Simulation summary

compound  symmetry  system  theory  result
Ag2Al2SSe3  C2  -  HSE06 hybrid DFT  average bond length from Se to its 4 closest atoms 2.537 Å
SrHfTeO6  P-31c  at 600 K  r2SCAN meta-GGA  a-axis κph within one 100 nm crystallite 2.8 W/mK; single-grain lattice thermal conductivity κl (b axis, 100 nm grain) 2.8 W/mK; κL ∥ c (within one 100 nm grain) 1.4 W/mK
MgMn3Te4  #115  -  r2SCAN+rVV10 and PBEsol+U  high-frequency dielectric constant 6.43; ε0 − ε∞ 2.07; refractive index n 2.54; birefringence 0.015; normal-incidence reflectivity from ε∞ 0.189; optical polarizability 38.8 Å³ per formula unit
Sr3CaRhO6  #167  -  r2SCAN meta-GGA  ΔE_hull 0.0 meV/atom; cohesive energy 5.31 eV per atom; D_calc 5.35 g/cm^3
Gd3MnGaS7  #173  -  r2SCAN meta-GGA  net magnetization 0.00 μB/atom
Sr3Pd2Au2Ge4  #71  -  r2SCAN meta-GGA  worst-axis resistivity scaling figure of merit ρ0 × λ 20.8 ×10⁻¹⁶ Ω m²
AlB5N6  P3m1  +2.25% biaxial strain in the (0001) plane, other dimensions held  r2SCAN meta-GGA  ΔE vs. the undeformed cell 16.93 meV/atom; mean in-plane stress σ∥ (positive = tensile) 17.96 GPa
Sr2AgAl3  #8  -  r2SCAN meta-GGA  superconducting energy gap 0.21 meV; relative spread of SC gap values 32 %; λL 69 nm; coherence length 280 nm; renormalized Sommerfeld coefficient γ0(1 + λep) 15 mJ/(K² mol of formula units); density of states at the Fermi level for both spins 0.67 per eV per atom
Rb2K2IrO4  #12  -  r2SCAN meta-GGA  SOC-corrected cohesive energy 3.70 eV per atom
YFeSi2  #11  (10-1) face, outermost layer Si, subsurface Si and Fe  r2SCAN meta-GGA  direction-averaged surface stress (tensile positive) 0.7 N/m
ZnHfN2  #122  ε_biax = +0.8% in the (001) plane  r2SCAN+D3(BJ)  frequency of the lowest Γ-point optical mode (negative values denote imaginary frequencies) 138.7 1/cm; orientationally averaged electronic relative permittivity εr,∞ 6.262; n∞ (orientational average) 2.502; refractive index difference ne − no 0.042
Pbca ZnSb(001) covered by Fm-3m Al(111), coincidence cell 2  -  -  r2SCAN+rVV10  shortest distance across the interface 2.58 Å; interface dipole -0.282 eV
LiPb4MnTa5S11  #156  -  r2SCAN+rVV10  D_calc 7.99 g/cm^3; energy above the lowest-energy combination of other phases 23 meV/atom; cohesive energy 5.32 eV per atom; DOS at EF 0.21 per eV per atom
CaZnP14  #62  -  r2SCAN meta-GGA  cohesive energy 3.45 eV per atom; D_calc 2.73 g/cm^3
KNbN2  C2/c  -  r2SCAN+rVV10  D_calc 3.40 g/cm^3; energy above the lowest-energy combination of other phases 101 meV/atom; cohesive energy 5.25 eV per atom
Ba2CaBiO6  #148  -  r2SCAN meta-GGA  Curie temperature 103 K; mean-field estimate of the ordering temperature 134 K; Weiss temperature 134 K; magnon bandwidth 592 meV